First-principles data

BiScO4 (P2/c) was studied in DFT (r2SCAN) (remark: no self-trapped carrier was found), where its electron self-trapping energy equals 0.00 eV and its self-trapping energy of an electron on a metal or metalloid equals 0.00 eV.